When RbCuMnTe2 (I-4m2) (+2.4% uniaxial strain along [001]) is calculated with PBEsol+DMFT, the largest persistent d-electron local moment in the paramagnet is 4.764 μ_B and the largest unscreened (instantaneous) d-shell local moment is 4.790 μ_B.